Calculated properties

crystal; space group; theory; mean on site force constant (Sc) [N/m]; mean on site force constant (Br) [N/m]
rhombohedral ScBr3; R-3; r²SCAN+rVV10; 139; 73